Formula	Symmetry	Theory	Remark	Result
NiPd2Te6	C2/m, monoclinic	r2SCAN	-	cell volume V (18 atoms) 481.6 Å³
Ru2Ta2Y	I4/mmm, tetragonal	r2SCAN	-	cell volume V (10 atoms) 200.0 Å³
WNbTe4	Cm, monoclinic	r2SCAN+D3(BJ)	-	cell volume V (12 atoms) 311.7 Å³
Na2SrSiTe4	I222, orthorhombic	PET-MAD-S 1.6 (machine-learned potential)	-	cell volume V 537.5 Å³; number of atoms in the cell 16
Hg2AsP2Br	C2/c, monoclinic	r2SCAN+rVV10	-	cell volume V 567.8 Å³; number of formula units Z 4
Heusler InPd2Sc	-	r2SCAN	-	cell volume V 278.9 Å³; number of atoms in the cell 16
ThLi4Ge2	R-3m, rhombohedral	r2SCAN	-	cell volume V (hexagonal axes) 394.6 Å³; number of formula units Z 3
Bi	Pnma, orthorhombic	r2SCAN	doubtful	cell volume V 137.8 Å³; number of atoms in the cell 4; volume per atom 34.46 Å³